## Ni2Rh3 (space group C2/m)
r2SCAN results
Rh–Rh nearest-neighbor distance: 2.57 Å
Ni–Ni nearest-neighbor distance: 2.58 Å
minimum Ni–Rh interatomic distance: 2.59 Å

## CaLaRh5As2 (space group P4/mmm)
r2SCAN results
minimum Rh–As interatomic distance: 2.36 Å
minimum La–Rh interatomic distance: 2.97 Å
minimum Ca–Rh interatomic distance: 3.20 Å